Compound; Symmetry; Theory; Result
Ta₃Mo₂C₄; R-3m; r2SCAN; "volume of the unit cell (hexagonal axes) 312.1 Å³; number of atoms in the cell 27"
Mg₆Al₂N; Fm-3m; WC; "conventional cell volume 662.9 Å³; number of formula units Z 4"
HfNbC2; P4/mmm; PBEsol; unit-cell volume (4 atoms) 46.22 Å³
Mo₂PdCu; P2₁; r2SCAN; "unit-cell volume (48 atoms) 694.6 Å³; volume per atom 14.47 Å³"
Mn₂Co₄AlSn; R-3m; r2SCAN; unit cell volume (hexagonal axes, 24 atoms) 294.9 Å³
NaTl-type LiGa; -; optB86b-vdW; "volume of the conventional unit cell (16 atoms) 239.6 Å³; volume per atom 14.97 Å³"
BaHgPb; C2/m; PBE; "unit cell volume 417.9 Å³; number of atoms in the cell 12"
KPdP; P2₁/c; r2SCAN; "cell volume V 292.2 Å³; number of atoms in the cell 12"
ZnCd3Se4; P-43m; PBE+D3(BJ); "unit-cell volume 214.0 Å³; number of formula units Z 1"
simple cubic Ge; Pm-3m; PBE; "unit cell volume (1 atom) 19.89 Å³; volume per atom 19.89 Å³"
PbNiC2O6; R-3m; HSE06; "volume of the unit cell (hexagonal axes) 350.0 Å³; number of atoms in the cell 30"
Pd₄Zn₅Al; C2/m; r2SCAN; cell volume (Z = 2) 280.6 Å³
Al₂Co; P4/mmm; r2SCAN; "volume of the conventional unit cell 43.75 Å³; number of atoms in the cell 3"
Al₃InN₄; Cm; PBEsol; unit cell volume (16 atoms) 186.1 Å³
La₉Mn₂I₈; P-3m1; r2SCAN; "cell volume V (Z = 1) 621.5 Å³; volume per atom 32.71 Å³"
PbSnSe₂; R-3m; r2SCAN+rVV10; "unit cell volume (hexagonal axes) 334.7 Å³; number of atoms in the cell 12"
Ga2SeS3; P1; r2SCAN; "conventional cell volume 139.1 Å³; number of atoms in the cell 6"
GaAlN₂; Pmmn; PET-OMAD-S (machine-learned potential); cell volume V (8 atoms) 70.85 Å³
BaSrZnWO₆; F-43m; r2SCAN; unit cell volume (40 atoms) 520.0 Å³
Rb3P; P6/mmm; r2SCAN; volume of the conventional unit cell (4 atoms) 220.6 Å³
CsNaMg₂P₂; P4mm; PET-MAD-S 1.6 (machine-learned potential); "cell volume V 162.0 Å³; number of formula units Z 1"
LiScSn; F-43m; PBE; "volume of the unit cell 253.3 Å³; number of atoms in the cell 12"
spinel Na₂WO₄; -; PBE0; "unit cell volume 764.4 Å³; number of atoms in the cell 56; volume per atom 13.65 Å³"
Co9AuSn2; P-3m1; MACE-MPA-0 (machine-learned potential); "volume of the unit cell 155.7 Å³; number of atoms in the cell 12"
B2 LuPd; -; BLYP; unit cell volume (2 atoms) 42.28 Å³
NbW2MoC4; Cmm2; PET-OMat-S (machine-learned potential); "conventional cell volume (16 atoms) 172.9 Å³; volume per atom 10.80 Å³"
Hf₉Zr₄Fe₂₃; P31m; r2SCAN; "unit cell volume (Z = 1) 538.2 Å³; volume per atom 14.95 Å³"
BaLa₂Nb₂O₉; I4/mmm; MACE-MPA-0 (machine-learned potential); "unit cell volume 413.8 Å³; number of atoms in the cell 28"
ZnInAlS4; I-4; PET-OMAD-S (machine-learned potential); "cell volume V (14 atoms) 303.8 Å³; volume per atom 21.70 Å³"
Al₄N₃As; Pmm2; LDA; unit cell volume (8 atoms) 97.77 Å³
BiGaSe₂Te; P3m1; LDA; unit cell volume (Z = 3) 383.9 Å³
TaAu; Cmcm; EAM (force field); "unit cell volume 147.8 Å³; number of atoms in the cell 8"